Formula; Space group; Functional; Remark; Result; expt.
MgBe2Se3; Cc; r2SCAN; -; "ΔE_hull 51 meV per atom; cohesive energy (E_coh) 3.88 eV/atom; density 3.88 g cm⁻³"; -
YSbSe3; R-3; r2SCAN+rVV10; -; "ΔE_hull 94 meV per atom; cohesive energy (E_coh) 4.20 eV/atom; density 5.16 g cm⁻³; spin-orbit-corrected formation energy per atom -1.140 eV/atom"; -
Ca5Co2N6; C2/c; r2SCAN; -; "ΔE_hull 83 meV per atom; cohesive energy (E_coh) 4.44 eV/atom; density 3.58 g cm⁻³"; -
LiHo3Ge2O8F2; C2/c; r2SCAN; 4f levels left out; "ΔE_hull 7 meV per atom; density 6.97 g cm⁻³"; -
Sr2NpMoO6; P2_1/c; r2SCAN+U; -; "ΔE_hull 33 meV per atom; density 7.02 g cm⁻³"; -
Mn2OF2; P1; r2SCAN+U; -; "ΔE_hull 50 meV per atom; density 4.25 g cm⁻³"; -
Cs4KPu3O12; I4/m; r2SCAN+U; -; "ΔE_hull 2 meV per atom; density 6.99 g cm⁻³"; -
KHgF2; Pm; r2SCAN; -; "ΔE_hull 63 meV per atom; cohesive energy (E_coh) 2.85 eV/atom; density 5.03 g cm⁻³; spin-orbit-corrected formation energy per atom -2.077 eV/atom"; -
Li6CuF8; I4/mmm; r2SCAN+U; -; "ΔE_hull 39 meV per atom; density 3.16 g cm⁻³"; -
rock-salt CaTe; Fm-3m; r2SCAN+rVV10; -; "ΔE_hull 0.0 meV per atom; cohesive energy (E_coh) 4.29 eV/atom; density 4.35 g cm⁻³; spin-orbit-corrected formation energy per atom -1.918 eV/atom"; cohesive energy = 662 kJ/mol, or 3.43 eV per atom (heats of formation), density = 4.33 g/cm³ (B1), formation enthalpy = -65 kcal/mol, or -1.41 eV/atom (NaCl type, 298 K)
C28H20N2; P-1; r2SCAN+rVV10; -; "ΔE_hull 199 meV per atom; cohesive energy (E_coh) 5.39 eV/atom; density 1.36 g cm⁻³"; -
C10H7Br5O; P-1; r2SCAN+rVV10; -; "ΔE_hull 225 meV per atom; cohesive energy (E_coh) 4.56 eV/atom; density 2.78 g cm⁻³"; -
Sr2SiO4; Fddd; r2SCAN; -; "ΔE_hull 53 meV per atom; cohesive energy (E_coh) 6.05 eV/atom; density 4.20 g cm⁻³"; Sr2SiO4 (orthorhombic, Pnma): density = 4.5 g/cm³ (298 K)
Pb2CdO2I2; C2/m; r2SCAN+rVV10; -; "ΔE_hull 0.0 meV per atom; cohesive energy (E_coh) 3.41 eV/atom; density 7.59 g cm⁻³; spin-orbit-corrected formation energy per atom -1.022 eV/atom"; -
Rb2NaIn3Br6; C2/m; r2SCAN+rVV10; -; "ΔE_hull 64 meV per atom; cohesive energy (E_coh) 2.91 eV/atom; density 4.00 g cm⁻³"; -
Ba2UO3N; Immm; r2SCAN; -; "ΔE_hull 0.0 meV per atom; cohesive energy (E_coh) 6.11 eV/atom; density 7.36 g cm⁻³; spin-orbit-corrected formation energy per atom -2.868 eV/atom"; -